First-principles data

Ca5YZn6 in Cmmm was studied in r2SCAN meta-GGA (remark: metallic, and in good metals electrons carry most of the heat), where its electronic thermal conductivity from the Wiedemann–Franz law at 300 K equals 29 W/mK, its K/μ equals 1.45, its longitudinal sound velocity equals 4.45 km s⁻¹, its transverse speed of sound equals 2.67 km s⁻¹, its average acoustic velocity equals 2.95 km s⁻¹, its characteristic Debye temperature Θ equals 305 K and its lower limit of lattice thermal conductivity equals 0.65 W/mK.

Within r2SCAN meta-GGA, ScPdIn5 in P4/mmm (remark: metallic, and in good metals electrons carry most of the heat) is found to have an electronic thermal conductivity from the Wiedemann–Franz law at 300 K of 43 W/mK, a K/μ of 2.87, a longitudinal sound velocity of 3.74 km s⁻¹, a transverse speed of sound of 1.82 km s⁻¹, an average acoustic velocity of 2.05 km s⁻¹, a characteristic Debye temperature Θ of 217 K and a lower limit of lattice thermal conductivity of 0.52 W/mK.